First-principles data

PET-MAD-S 1.6 (machine-learned potential) run on RhPbS (P21/c) finished: unit-cell volume = 239.9 Å³, number of atoms in the cell = 12